{"compound": "IrScAs", "space_group": "P-62m, #189", "method": "DFT (PBEsol)", "volume of the conventional unit cell [Å³]": 145.1, "number of atoms in the cell": 9}
{"compound": "Ta2Zr4C5", "space_group": "C2/m, #12", "method": "DFT (r2SCAN)", "volume of the conventional unit cell [Å³]": 296.0, "number of atoms in the cell": 22}
{"compound": "PbCu2O2", "space_group": "C2/c, #15", "method": "DFT (PBEsol)", "volume of the conventional unit cell (20 atoms) [Å³]": 289.3, "volume per atom [Å³]": 14.47}
{"compound": "Mo2SeS3", "space_group": "Pm, #6", "method": "rev-vdW-DF2", "volume of the conventional unit cell [Å³]": 110.6, "number of formula units Z": 1}